- lithium hexahydroxyplatinate (P-3): r²SCAN+rVV10 (remark: without LO-TO splitting) top zone-centre optical mode 3550 cm⁻¹
- strontium scandium niobium oxide Sr2ScNbO6 (C2/m): MACE-MPA-0+D3(BJ) (machine-learned potential) (remark: without LO-TO splitting) top zone-centre optical mode 784 cm⁻¹
- SrNiGe3 (I4mm): GGA-PBEsol (remark: without LO-TO splitting) top zone-centre optical mode 242 cm⁻¹
- Mg3TaAu4 (P4/mmm): GGA-PBEsol (remark: without LO-TO splitting) top zone-centre optical mode 264 cm⁻¹
- strontium vanadium oxide SrVO3 (P2_1/m): r²SCAN+U (remark: without LO-TO splitting) top zone-centre optical mode 818 cm⁻¹
- lead cadmium tin sulfide Pb2CdSn2S5 (R-3m): PET-MAD-S 1.6 (machine-learned potential) (remark: without LO-TO splitting) top zone-centre optical mode 252 cm⁻¹
- silver sesquioxide (Fdd2): HSE06 hybrid DFT (remark: without LO-TO splitting) top zone-centre optical mode 605 cm⁻¹
- manganese molybdenum phosphide MnMoP2 (P6_3/mmc): r2SCAN meta-GGA (remark: doubtful; without LO-TO splitting) top zone-centre optical mode 381 cm⁻¹